First-principles data

| crystal | symmetry | method | remark | result |
|---|---|---|---|---|
| TaSi3C4 | R3m | mBEEF | - | unit cell volume (hexagonal axes, Z = 3) 268.3 Å³; volume per atom 11.18 Å³ |
| PAsO4 | Pnma | rev-vdW-DF2 | - | cell volume V (Z = 4) 300.6 Å³ |
| Ba2Ti5O9 | Pmm2 | r²SCAN+U | - | unit cell volume (16 atoms) 198.9 Å³ |
| La2Pd4As3Sb | P-4m2 | r²SCAN+SOC | - | unit cell volume 205.3 Å³; number of atoms in the cell 10 |
| Zn2Ni3Si | R-3m | DFT (LDA) | - | cell volume V (hexagonal axes, 18 atoms) 208.1 Å³ |
| Sc6Se2Te3S | C2 | PET-OMAD-S (machine-learned potential) | - | unit-cell volume 518.1 Å³; number of atoms in the cell 24 |
| Co4Ga3Ge | Im-3m | DFT-r2SCAN | - | volume of the unit cell 187.4 Å³; number of formula units Z 2 |
| BaHfWO6 | P-1 | DFT-r2SCAN | - | cell volume 1053 Å³; number of formula units Z 8 |
| BiSb | R3m | r²SCAN+D4 | - | cell volume (hexagonal axes) 200.6 Å³; number of atoms in the cell 6 |
| Sc2Te | I4/mmm | DFT (LDA) | - | unit cell volume 254.7 Å³; number of atoms in the cell 12 |
| Cs2AgAs | Cmcm | DFT-HSE06 | - | volume of the unit cell (16 atoms) 603.6 Å³ |
| Ti3Mo5 | C2 | HSEsol | - | volume of the unit cell 243.3 Å³; number of formula units Z 2; volume per atom 15.20 Å³ |
| CsBaAs | P4/nmm | DFT (LDA) | - | unit cell volume (Z = 2) 246.4 Å³ |
| Hf4ZrSe10 | C2/m | MACE-MPA-0+D3(BJ) (machine-learned potential) | - | unit cell volume 720.6 Å³; number of atoms in the cell 30 |
| RbMnIO6 | P312 | DFT-r2SCAN | - | volume of the unit cell (9 atoms) 140.7 Å³; volume per atom 15.63 Å³ |
| InGaAl2O6 | P-3m1 | MACE-MPA-0 (machine-learned potential) | - | volume of the conventional unit cell 105.3 Å³; number of atoms in the cell 10 |
| Na2CoP2O7 | P-421m | r²SCAN+U | - | cell volume V (Z = 2) 305.8 Å³ |
| InOBr | Pmmn | vdW-DF-cx | - | unit cell volume 130.0 Å³; number of formula units Z 2; volume per atom 21.66 Å³ |
| IrPdPt2 | P4/mmm | DFT-r2SCAN | - | unit cell volume (4 atoms) 59.72 Å³ |
| BaHfSn2O6 | P4mm | DFT-PBEsol | - | cell volume V 139.4 Å³; number of atoms in the cell 10 |
| AgTaSeS2 | Cmcm | DFT-r2SCAN | - | cell volume 400.0 Å³; number of formula units Z 4 |
| Mn4Co3Ni | P4/mmm | MEAM (force field) | - | cell volume (Z = 1) 91.49 Å³ |
| Ba3Ag2In3 | C2/m | DFT-r2SCAN | - | unit cell volume 542.1 Å³; number of formula units Z 2 |
| CaGa2Al2As4 | P-3m1 | DFT-PBE | - | cell volume V 212.3 Å³; number of formula units Z 1; volume per atom 23.59 Å³ |
| InGaAlP3 | P3m1 | SCAN+rVV10 | - | unit-cell volume 131.1 Å³; number of atoms in the cell 6 |
| In4AsBi3 | P-43m | SevenNet-0 (machine-learned potential) | - | unit cell volume 301.0 Å³; number of formula units Z 1 |
| Co2FeNi3 | P4/mmm | DFT (LDA) | - | volume of the conventional unit cell (6 atoms) 60.85 Å³ |
| TaTiC2 | P4/mmm | WC | - | unit cell volume (Z = 1) 42.26 Å³ |
| PbTiO3 | P4mm | DFT-PBEsol | - | volume of the unit cell (Z = 1) 63.21 Å³ |
| half-Heusler ZrNiSn | F-43m | r²SCANh | - | volume of the conventional unit cell 226.8 Å³; number of formula units Z 4; volume per atom 18.90 Å³ |
| Pt10CuAg | Cm | PET-MAD-S 1.6 (machine-learned potential) | doubtful | conventional cell volume (Z = 2) 370.7 Å³; volume per atom 15.44 Å³ |
| Ba2PdCu | R3m | r²SCAN+rVV10 | - | cell volume V (hexagonal axes, Z = 3) 433.8 Å³ |